First-principles data

When interstitial H in BaAgSF (P4/nmm) (in the growth that favours it most) is calculated with r2SCAN with HSE06 band edges (remark: further charges may be stable), the defect formation energy of the +1 charge state for E$_F$ at the valence band edge is 0.40 eV and the defect formation energy of the -1 charge state for E$_F$ at the valence band edge is 3.78 eV.